Computed values

Within RPBE, Ce3Al in P6_3/mmc is found to have a net spin moment of 0.6 μB per atom.

Within DFT (r2SCAN), EuYPd2 in Amm2 is found to have a net spin moment of 0.0 μB per atom.

HfSBr in R3m was studied in DFT (LDA), where its net spin moment equals 0.0 μB per atom.

V11Mn8Al5 in Cmmm was studied in DFT (r2SCAN) (remark: the magnetic order is undecided), where its net spin moment equals 0.5 μB per atom.

Cs3Y3PuO8 in R-3m was studied in DFT (r2SCAN), where its net spin moment equals 0.3 μB per atom.

Zn4Be3Ge3O13 in P-43n was studied in DFT (r2SCAN), where its net spin moment equals 0.0 μB per atom.

Within DFT (r2SCAN), Hf4GaPb2N2 in P6_3/mmc is found to have a net spin moment of 0.0 μB per atom.

Rb4NpPu3O8 in R-3m was studied in DFT (r2SCAN), where its net spin moment equals 0.0 μB per atom.